| Compound | Symmetry | Functional | Result |
|---|---|---|---|
| Y2BiSb | I41/amd | r²SCAN+rVV10 | density of states at the Fermi energy 0.11 per eV per atom |
| orthorhombic palladium diselenide | - | HSE06 with spin–orbit coupling | undoped electrical conductivity over relaxation time along the a axis at 300 K 4.5e-05 ×10¹⁸ per Ω m s; undoped electrical conductivity over relaxation time along the a axis at 600 K 0.029 ×10¹⁸ per Ω m s; undoped electrical conductivity over relaxation time along the a axis at 900 K 0.30 ×10¹⁸ per Ω m s; σ_bb/τ at zero doping and T = 300 K 5.8e-05 ×10¹⁸ per Ω m s; σ_bb/τ at zero doping and T = 600 K 0.037 ×10¹⁸ per Ω m s; σ_bb/τ at zero doping and T = 900 K 0.40 ×10¹⁸ per Ω m s |